DFT results

crystal & space group & theory & result \\
\hline
nickel metavanadate & P42/mnm & r2SCAN+U & volume of the conventional unit cell (Z = 2) 176.2 Å³; volume per atom 9.790 Å³ \\
Ru3Mo4 & I4/mmm & r2SCAN+D3(BJ)-ATM+SOC & cell volume (14 atoms) 208.8 Å³; volume per atom 14.92 Å³ \\
NiGaO3 & P-1 & r2SCAN+U & cell volume V (80 atoms) 815.2 Å³ \\
Ti2Mo2Rh & I4/mmm & PBEsol & volume of the conventional unit cell (Z = 2) 149.5 Å³ \\